Computed values

PbBi4S7 (Cm) | r²SCAN+rVV10 | electric field gradient V_zz at Pb 18.4 ×10²¹ V/m² | (V_xx − V_yy)/V_zz at the Pb site 0.70